Simulation summary

Pr2(C2O4)(HPO3)2·4H2O [#2]
functional: r2SCAN
shear modulus G: 18.9 GPa
elastic modulus (E): 48.6 GPa
negative ratio of transverse to axial strain: 0.29
density: 2.94 g/cm3
bulk modulus: 30.4 GPa
universal anisotropy: 2.8